First-principles data

Formula, Symmetry, Case, Functional, Remark, Result
Cu6NbVTe8, P-42m, W on Nb's site, r²SCAN+rVV10 with HSE06 band edges, further charges may be stable, donor level (+1/0) above E_v 1.16 eV; donor level (+1/0) below E_c 0.19 eV
HgIn4As4Se, R3m, Hg vacancy, r²SCAN+rVV10 with HSE06 band edges, -, acceptor level (0/-1) above E_v 0.03 eV; acceptor level (0/-1) below E_c 0.27 eV; double acceptor level (-1/-2) above E_v 0.12 eV; double acceptor level (-1/-2) below E_c 0.18 eV
Ag2HgSnTe3S, Cm, La on Hg's site, HSE06, -, donor level (+1/0) above E_v 0.55 eV; donor level (+1/0) below E_c 0.00 eV
orthorhombic MgMoTeO6 (magnesium telluromolybdate), No. 18, interstitial O, HSE06, -, double donor level (+2/+1) above E_v 0.91 eV; double donor level (+2/+1) below E_c 3.28 eV; donor level (+1/0) above E_v 1.03 eV; donor level (+1/0) below E_c 3.16 eV; transition level (0/-2) above E_v 2.52 eV; transition level (0/-2) below E_c 1.67 eV
orthorhombic AlAgTeSe, No. 24, Si on the Al site, r²SCAN+rVV10 with HSE06 band edges, -, transition level (+1/-1) above E_v 1.71 eV; transition level (+1/-1) below E_c 0.36 eV
wurtzite aluminum nitride, No. 186, C on the N site, HSE06, C_N(+5) may not be converged; C_N(+4) may not be converged, transition level (+5/+4) above E_v 0.11 eV; transition level (+5/+4) below E_c 5.49 eV
Ba3Sb2S7, C2/c, interstitial H, DD-RSH-CAM, -, transition level (+1/-1) above E_v 1.75 eV; transition level (+1/-1) below E_c 1.54 eV
monoclinic TeSe5, No. 5, Te vacancy defect, r²SCAN+rVV10 with HSE06 band edges, "further charges may be stable; From another starting structure this defect rearranged the whole cell, so a lower form exists, its energies are upper limits, and its levels may be wrong", double donor level (+2/+1) above E_v 0.00 eV; double donor level (+2/+1) below E_c 1.38 eV; transition level (+1/-1) above E_v 0.26 eV; transition level (+1/-1) below E_c 1.12 eV; double acceptor level (-1/-2) above E_v 0.67 eV; double acceptor level (-1/-2) below E_c 0.71 eV
double perovskite barium magnesium tungstate, No. 225, W vacancy defect, r²SCAN with HSE06 band edges, -, transition level (-5/-6) above E_v 2.91 eV; transition level (-5/-6) below E_c 1.41 eV
wurtzite InSb, P63mc, C on Sb's site, HSE06, -, acceptor level (0/-1) above E_v 0.03 eV; acceptor level (0/-1) below E_c 0.34 eV
monoclinic OsSbSe, No. 14, N on the Se site, r²SCAN with HSE06 band edges, further charges may be stable, transition level (+1/-1) above E_v 0.75 eV; transition level (+1/-1) below E_c 1.04 eV
C18H12Lu2O14, P-1, "N on O's site, site 2i at 0.03 0.54 0.62", r²SCAN+rVV10 with HSE06 band edges, -, acceptor level (0/-1) above E_v 2.75 eV; acceptor level (0/-1) below E_c 1.58 eV
ferroelectric lithium tantalate, No. 161, interstitial As atom, r²SCAN with HSE06 band edges, -, transition level (+5/+3) above E_v 2.62 eV; transition level (+5/+3) below E_c 2.77 eV; transition level (+3/-1) above E_v 4.28 eV; transition level (+3/-1) below E_c 1.10 eV; transition level (-1/-3) above E_v 4.43 eV; transition level (-1/-3) below E_c 0.96 eV
Zn2TeSe, Cm, interstitial Se, HSE06, -, transition level (+2/0) above E_v 0.27 eV; transition level (+2/0) below E_c 1.83 eV
triclinic TiHf3O8, No. 2, Nb on the Ti site, r²SCAN with HSE06 band edges, further charges may be stable, donor level (+1/0) above E_v 3.66 eV
Sr6SnO8, Fm-3m, Sn on Sr's site, HSE06, further charges may be stable, transition level (+2/0) above E_v 2.57 eV; transition level (+2/0) below E_c 1.39 eV